{"formula": "Ba5Pd2Au", "sg": "I4/mcm", "xc": "r2SCAN", "N(E_F) including spin-orbit coupling [per eV per atom]": 0.63}
{"formula": "Fe2CoGe", "sg": "F-43m", "xc": "r2SCAN", "theoretical density [g/cm³]": 8.76, "ΔE vs. competing phases [meV atom⁻¹]": 47, "cohesive energy of the solid [eV per atom]": 4.58, "total DOS at the Fermi energy [per eV per atom]": 0.67}